Crystal; Space group; System; Functional; Result
Cd4Te2SeS; I-42m; -; r2SCAN+rVV10; "E_above_hull 26 meV/atom; cohesive energy E_c 2.62 eV atom⁻¹; density 5.56 g/cm3; E_form (SOC) -0.605 eV atom⁻¹"
MgAl2Se4; I-42m; +3% biaxial strain in the (001) plane; hybrid DFT (HSE06); "theoretical smallest valence-to-conduction band gap at the same k-point 2.943 eV; strain energy E_s 10.97 meV/atom; mean in-plane stress (negative in compression) 2.217 GPa"
ordered LaP₀.₈As₀.₂; -; (001) slab, roughly 11 Å in thickness, a {110} face of the cubic parent, outermost lanthanum substituted with neodymium; DFT (r2SCAN); net spin moment 0.6 μB/atom
CS₂O₃F₂; P3₁21, No. 152; (112̄0) facet; r2SCAN+D4; E_surf 0.1 J m⁻²